Calculated properties

With rVV10, we obtain for Au2P2SSe3 in Cm, monoclinic a unit-cell volume of 396.1 Å³, a number of formula units Z of 2 and a volume per atom of 24.75 Å³.
Calculations on ScSe2 in C2/m with r²SCAN+rVV10 yield a unit cell volume of 287.0 Å³ and a number of atoms in the cell of 12.